Computed values

At the r²SCAN level, orthorhombic HfNbTi$_{2}$O$_{8}$ (Pmmm) ((001) in-plane biaxial strain of +2%) shows a maximum distance from O to its first-shell neighbors of 2.119 Å and a strain component in the direction normal to (001) of -0.931 %.

At the PBEsol level, orthorhombic Li$_{2}$PdO$_{2}$ (Immm) (ε_[010] = -1.5%, uniaxial) shows a maximum distance from O to its first-shell neighbors of 2.045 Å and an average Poisson strain of 0.301 %.

At the r²SCAN level, monoclinic SiO$_{2}$ (Cc) (at 6 GPa) shows a maximum distance from O to its first-shell neighbors of 1.620 Å and a ΔV/V$_{0}$ of -16.99 %.